First-principles data

With r²SCAN, we obtain for TiSi on 4H-SiC(0001) an interface energy of 1.89 J/m².

Calculations on the NiSb/AlGaN2(0001) interface with r²SCAN yield an interface energy of 1.56 J/m².

Calculations on Ca5Sb3 on ZnO(000-1) with r²SCAN yield an interface energy of -1.09 J/m².

Calculations on YZn3 on O-terminated diamond(001) with r²SCAN yield an interface energy of -3.09 J/m².

Calculations on the TiZn2/InAs(110) interface with r²SCAN yield an interface energy of 0.57 J/m².

With r²SCAN, we obtain for the CrB/Ge(110) interface an interface energy of 1.91 J/m².

Calculations on Lu3Si5 on Si(110) with r²SCAN yield an interface energy of 0.787 J/m².

Calculations on ZrC on ZnO(0001) with r²SCAN yield an interface energy of -3.49 J/m².